DFT results

Crystal & Space group & Method & Share of Rashba's pattern in the conduction edge's spins in r2SCAN [%] & Valley splitting of the valence edge in r2SCAN [meV] \\
\hline
SiSe2 (silicon diselenide) & P2_1/c & r²SCAN with spin-orbit coupling & 0.00 & 0.000 \\